Simulation summary

formula	space group	theory	result
Co4NiAl5	P4/mmm	r2SCAN	unit cell volume 113.6 Å³; number of atoms in the cell 10
O$_2$Ta	I4$_1$/amd, #141	SevenNet-l3i5 (machine-learned potential)	unit cell volume 147.7 Å³; number of formula units Z 4
AuBiNa$_2$O$_4$	P-1, #2	r2SCAN	unit-cell volume (Z = 2) 248.3 Å³; volume per atom 15.52 Å³
CdSb$_4$Te$_7$	P-3m1, #164	optB86b-vdW	unit cell volume 379.1 Å³; number of atoms in the cell 12
CsAgIn2Br8	P-3	r2SCAN+rVV10	volume of the unit cell 403.1 Å³; number of formula units Z 1
BaLaNb$_2$O$_6$	P4/mmm, #123	HSE06	unit cell volume 133.7 Å³; number of formula units Z 1; volume per atom 13.37 Å³
Nb2TaMoP4	P-6m2	MACE-MPA-0 (machine-learned potential)	unit cell volume 242.7 Å³; number of atoms in the cell 16
Cu$_2$Pt$_3$Ti	Cmmm, #65	HISS+SOC	cell volume V (12 atoms) 166.1 Å³